Calculations on the (100) surface of MnP2O6 in C2/c (ending in O over P, from the bulk band edges) with r2SCAN+U yield a surface electron affinity of 2.98 eV.

Calculations on Mn7Si in Fm-3m, cubic with PET-OMat-S (machine-learned potential) yield a shear modulus (Hill average) of 58.98 GPa, a Young's modulus (Hill average) of 151.3 GPa, an elastic constant C11 of 135.6 GPa, an elastic constant C12 of 106.5 GPa, an elastic constant C44 of 134.7 GPa and a Poisson's ratio (Hill average) of 0.283.

Calculations on AcMg2Cu in Cmcm with Eliashberg theory (on r2SCAN's linear response, with PBEsol's spin-orbit correction) yield a Sommerfeld coefficient γ in r2SCAN, with any correction for spin-orbit coupling of 6.78 mJ/(mol K²), a superconducting temperature by anisotropic Eliashberg theory in r2SCAN, with any correction for spin-orbit coupling of 0.0 K, an electron-phonon coupling λ of 0.35, a superconducting temperature by isotropic Eliashberg theory in r2SCAN, with any correction for spin-orbit coupling of 0.0 K, a product of λ and the phonons' mean square energy in r2SCAN, with any correction for spin-orbit coupling of 74 meV² and a logarithmic mean energy of the phonons that couple in r2SCAN, with any correction for spin-orbit coupling of 10.1 meV.

With r2SCAN+rVV10, we obtain for Fm-3m Na2S(110) on Fd-3m Ge(110), fit 3 a work of separation of 0.839 J/m², a shortest distance across of 2.37 Å and an interface dipole of -1.97 eV.

With r²SCAN, we obtain for Ca2Mg3Pt2Sn in Cm, monoclinic a field gradient Vzz (Sn) of -3.00 ×10²¹ V/m² and a field gradient's asymmetry (Sn) of 0.50.

Calculations on tin replacing bismuth in half-Heusler LaPdBi (defect formation energy minimized over growth conditions) with r2SCAN+rVV10 with HSE06 band edges yield a formation energy with Fermi level in mid gap of -0.03 eV.

Calculations on BaSrPt8B2 in P6/mmm, hexagonal with r²SCAN yield a mean Bader basin volume (Ba) of 22.7 Å³, a mean Bader basin volume (Sr) of 15.9 Å³, a mean Bader basin volume (Pt) of 19.1 Å³ and a mean Bader basin volume (B) of 6.3 Å³.

Calculations on La4AsS3 in I4/mmm, tetragonal with r2SCAN+rVV10 yield a reflectance (450 nm) of 21 %, a reflectance (550 nm) of 14 %, a reflectance (633 nm) of 11 % and a reflectance (650 nm) of 15 %.